DFT results

D019 YAl3 (space group P6_3/mmc) | r²SCAN | absorption cross section per unit volume of a small sphere in water from 400 to 700 nm: 9.5 μm²/μm³ | absorption cross section per unit volume of a small sphere in water from 700 to 1350 nm: 4.3 μm²/μm³
SrNiZn2 (space group R-3m) | r²SCAN | absorption cross section per unit volume of a small sphere in water from 400 to 700 nm: 27 μm²/μm³ | absorption cross section per unit volume of a small sphere in water from 700 to 1350 nm: 5.0 μm²/μm³
ScTi2Pt2In3 (space group Amm2) | r²SCAN | absorption cross section per unit volume of a small sphere in water from 400 to 700 nm: 14 μm²/μm³ | absorption cross section per unit volume of a small sphere in water from 700 to 1350 nm: 4.0 μm²/μm³
Hf4AuAlC2 (space group P-6m2) | r²SCAN | absorption cross section per unit volume of a small sphere in water from 400 to 700 nm: 17 μm²/μm³ | absorption cross section per unit volume of a small sphere in water from 700 to 1350 nm: 6.6 μm²/μm³
La2NiPdSb2 (space group P-6m2) | r²SCAN | absorption cross section per unit volume of a small sphere in water from 400 to 700 nm: 15 μm²/μm³ | absorption cross section per unit volume of a small sphere in water from 700 to 1350 nm: 4.3 μm²/μm³
BaAu4In (space group C2/m) | r²SCAN | absorption cross section per unit volume of a small sphere in water from 400 to 700 nm: 26 μm²/μm³ | absorption cross section per unit volume of a small sphere in water from 700 to 1350 nm: 4.4 μm²/μm³
Ca3Sc2Bi4 (space group C2/m) | r2SCAN+rVV10 | absorption cross section per unit volume of a small sphere in water from 400 to 700 nm: 13 μm²/μm³ | absorption cross section per unit volume of a small sphere in water from 700 to 1350 nm: 3.1 μm²/μm³
Ca3Cu3Ga8 (space group Immm) | r²SCAN | absorption cross section per unit volume of a small sphere in water from 400 to 700 nm: 12 μm²/μm³ | absorption cross section per unit volume of a small sphere in water from 700 to 1350 nm: 4.0 μm²/μm³
ordered Ta0.25Nb0.75Ru (space group P4/mmm) | r²SCAN | absorption cross section per unit volume of a small sphere in water from 400 to 700 nm: 8.0 μm²/μm³ | absorption cross section per unit volume of a small sphere in water from 700 to 1350 nm: 4.3 μm²/μm³
Ca8Pd2Sb (space group C2/m) | r²SCAN | absorption cross section per unit volume of a small sphere in water from 400 to 700 nm: 34 μm²/μm³ | absorption cross section per unit volume of a small sphere in water from 700 to 1350 nm: 7.4 μm²/μm³
GdCuAl (space group P-62m) | r²SCAN | absorption cross section per unit volume of a small sphere in water from 400 to 700 nm: 17 μm²/μm³ | absorption cross section per unit volume of a small sphere in water from 700 to 1350 nm: 5.0 μm²/μm³
Y3Ni8Zn (space group R3m) | r²SCAN | absorption cross section per unit volume of a small sphere in water from 400 to 700 nm: 17 μm²/μm³ | absorption cross section per unit volume of a small sphere in water from 700 to 1350 nm: 4.4 μm²/μm³
Fe2Ge (space group P-62m) | r²SCAN | absorption cross section per unit volume of a small sphere in water from 400 to 700 nm: 18 μm²/μm³ | absorption cross section per unit volume of a small sphere in water from 700 to 1350 nm: 3.6 μm²/μm³
La5RuTe2 (space group Pbam) | r2SCAN+rVV10 | absorption cross section per unit volume of a small sphere in water from 400 to 700 nm: 22 μm²/μm³ | absorption cross section per unit volume of a small sphere in water from 700 to 1350 nm: 7.1 μm²/μm³
LiZrSe2 (space group P-3m1) | r²SCAN | absorption cross section per unit volume of a small sphere in water from 400 to 700 nm: 14 μm²/μm³ | absorption cross section per unit volume of a small sphere in water from 700 to 1350 nm: 16 μm²/μm³
La3Au2Si3 (space group Cmcm) | r²SCAN | absorption cross section per unit volume of a small sphere in water from 400 to 700 nm: 16 μm²/μm³ | absorption cross section per unit volume of a small sphere in water from 700 to 1350 nm: 6.3 μm²/μm³